MgHgSi₂P₄ [I4̄], Co replacing Mg / r²SCAN with HSE06 band edges / emission width at 300 K (hole capture at charge -1) 0.26 eV
K₄La₃UTe₈ [R3̄m] / r²SCAN+rVV10 / energy above hull 0.0 meV/atom / cohesive energy 4.27 eV/atom / density 4.99 g/cm³ / formation energy with spin-orbit coupling -1.606 eV/atom
La₄Ti₃O₁₂ [R3̄], conduction electrons / HSE06 with spin–orbit coupling / highest power factor over relaxation time (300 K) 27 ×10¹⁰ W/(m K² s) / highest power factor over relaxation time (600 K) 43 ×10¹⁰ W/(m K² s) / highest power factor over relaxation time (900 K) 47 ×10¹⁰ W/(m K² s)
WSi₂N₄ monolayer supported on Ru(101̄0) / r²SCAN+rVV10 / unrelaxed work of separation 0.562 J/m² / spacing 2.77 Å / work function of the contact 4.88 eV / change of vacuum level on adding the sheet -1.29 eV
CaNiSiGe2 [I4mm] / r2SCAN meta-GGA / density 5.206 g/cm³ / mean distance to the nearest neighbour 2.458 Å / lattice constant a 4.227 Å / lattice constant c 9.716 Å / mean distance from the Ni site to its 5 nearest neighbours 2.343 Å
film of Pb(111) on MnPt(110) / r²SCAN+rVV10 / work of separation 2.06 J/m² / shortest distance across 2.87 Å / contact potential -0.949 eV
LaNiRuSn₂ [I4̄m2] / DFT (PBEsol) / density of states within about 0.2 eV of the Fermi level 0.742 states/eV per atom / shear modulus (Hill average) 36.21 GPa / Young's modulus (Hill average) 97.48 GPa / elastic constant C11 133.8 GPa / elastic constant C12 83.84 GPa / elastic constant C13 92.50 GPa
Ba2Pb2Sb2O [I4/mmm] / N12 / lowest optical phonon at the zone centre (negative if imaginary) -80.65 cm⁻¹
Tl₂Zn(SO₄)₂·6H₂O [P2₁/c] / r2SCAN meta-GGA / hydrostatic bulk modulus 28.4 GPa
Ga₁₁Te₈₉ glass (at.%) / r²SCAN with HSE06's shift (remark: a learned potential made the glass) / refractive index at 1550 nm 4.746
CuAuAl2S4 [I-4] / mBJ / hole mass (harmonic mean over directions) 1.892 m_e
Sc(SeH)Se [Pmn2₁] / r²SCAN+rVV10 / exfoliation energy 17.3 meV/Å² / exfoliation energy 45 meV/atom / layer ionisation energy 5.77 eV / layer electron affinity 4.58 eV
FrRb5Zn2O5 [Cm] / r²SCAN shifted to the HSE06 gap / refractive index at 589 nm (at 35° from c) 1.78 / refractive index at 589 nm (along b) 1.86 / refractive index at 589 nm (at 38° from a) 1.88
(0001) Mg₃Zr₄ surface [P6₃/m], d_slab = 12.4 Å / rev-vdW-DF2 (remark: doubtful: it includes the strain energy of another functional's geometry) / surface energy 1.4 J/m²
BAs(110) on tetragonal BaTiO₃(110) / r²SCAN+rVV10 with HSE06 band edges / valence offset (film less substrate) 3.12 eV / conduction offset (film less substrate) 1.59 eV
As2SO6 [P21212], interstitial As / r²SCAN+rVV10 with HSE06 band edges (remark: further charges may be stable) / transition level above valence band (+3/+2) 1.29 eV / transition level below conduction band (+3/+2) 4.50 eV / transition level above valence band (+2/+1) 1.42 eV / transition level below conduction band (+2/+1) 4.38 eV / transition level above valence band (+1/0) 2.83 eV / transition level below conduction band (+1/0) 2.97 eV
LaPdAgZn [R3m] / r2SCAN meta-GGA / width of hyperbolic range 0.00 eV / mean interband ε2 from 800 to 2500 nm 32
Li₅SbO₅ [C2/m] / r2SCAN meta-GGA / bulk modulus 103 GPa
LaPt₂Al₄Si [P4/nmm] / r2SCAN meta-GGA / formation energy -1.0 eV per atom
Ba3ZrF10 [Cmcm] / r2SCAN meta-GGA / electron Frohlich coupling 21.6 / mean longitudinal polar phonon 39 meV
Ti₃Tc₂Sn [P4/mmm] / r²SCAN, from the optical spectrum / plasma energy of the free electrons 2.43 eV
Ba3Cr2S6 [R-3c] / r²SCAN and PBEsol+U / electronic permittivity 7.56 / ionic permittivity 8.43 / refractive index 2.75 / birefringence 0.387 / reflectance below the gap 0.218 / electronic polarisability 43.0 Å³ per formula unit
HgZn4Se2Te3 [R3m], -1.2% uniaxial strain along [11-20] / Stillinger-Weber (force field) / energy relative to the unstrained cell 0.846 meV/atom / uniaxial stress, positive in tension -0.858 GPa
YBiV₂O₈ [I4̄m2], for T = 600 K / r2SCAN meta-GGA / median free path (heat carriers) 8.5 nm / median speed (heat carriers) 2.5 km/s / median lifetime (heat carriers) 2.6 ps
ZrCu₂P₂ [P3̄m1] / r2SCAN meta-GGA / states at the Fermi level 0.11 per eV per atom
film of PtSi(100) on TiGa₃(101) / r²SCAN+rVV10 / work of separation 3.20 J/m² / shortest distance across 2.43 Å / contact potential 0.61 eV
ZrPt₇ [Fm3̄m], under uniaxial strain of -3% in the [111] direction / MACE-MPA-0 (machine-learned potential) / volume 16 Å³ per atom
LiTaO₂ [P6₃/mmc] / HSE06 hybrid DFT / theoretical band gap 2.7 eV
La₂MgPt₄Sb₃ [P4̄m2] / r2SCAN meta-GGA / states at the Fermi level per eV per atom of its element (La 5d) 0.77 / states at the Fermi level per eV per atom of its element (La 4f) 0.12 / states at the Fermi level per eV per atom of its element (Pt 5d) 0.23 / states at the Fermi level per eV per atom of its element (Sb 5s) 0.035 / states at the Fermi level per eV per atom of its element (Sb 5p) 0.29
(103) Li₄HgBi₃ surface [P4/mmm] / r²SCAN+rVV10 / work function 3.9 eV
Mn₂RhO₆ [P3̄1m] / r²SCAN+U+rVV10 / site moments (Mn) 2.70 μB / site moments (Rh) -0.50 μB / site moments (O) -0.08 μB
CaYSe2F [P4/nmm] / r2SCAN meta-GGA / gap slope with pressure -42.9 meV/GPa / theoretical gap slope with log volume 2.68 eV / theoretical least direct gap slope with log volume 2.96 eV / hydrostatic bulk modulus 62.4 GPa